crystal  symmetry  system  method  remark  result
Zn₃BaS₄  No. 121  -  r²SCAN  -  mean atomic volume 22.3 Å^3/atom
LaKAs  No. 44  at p = 6 GPa  revTPSS  -  DOS within ~0.2 eV of EF 0.558 states/eV per atom
CuLaOTe  No. 129  p-type conduction  r²SCAN+SOC  -  thermoelectric power (TEP) at 600 K with doping of 1e+18 per cubic centimetre 552 uV/K; thermoelectric power (TEP) at 600 K with doping of 1e+19 per cubic centimetre 357 uV/K; thermoelectric power (TEP) at 600 K with doping of 1e+20 per cubic centimetre 182 uV/K; thermoelectric power (TEP) at 600 K with doping of 1e+21 per cubic centimetre 74 uV/K
KEuP4O12  P21/c  -  r²SCAN  -  bulk modulus B0 57 GPa
TeSe  No. 1  -  r²SCAN+rVV10 and r²SCAN  signs depend on the cell's orientation  d31 5.9 pC/N; d32 -7.1 pC/N; d33 0.5 pC/N; d34 3.9 pC/N; d35 -2.0 pC/N; d36 -14.8 pC/N
rock-salt CaS  -  lithium dopant on a calcium site (Li_Ca)  r²SCAN with HSE06 band edges  further charges may be stable  emission linewidth at 300 K for electron capture by the 0 charge state 0.39 eV
MgSc₃C  No. 221  -  r²SCAN  -  highest phonon frequency ω_max 488 cm^-1; mean phonon frequency 244 cm^-1; Debye temperature from the mean lattice vibrational frequency 468 K; max. phononic bandgap width 23 cm^-1; ZPE 45.4 meV atom⁻¹; specific heat at constant volume at 298 K 0.641 kJ/(kg K)
SnInYSrO₆  No. 146  -  r²SCAN+D3(BJ)-ATM  -  enthalpy of formation -2.61 eV per atom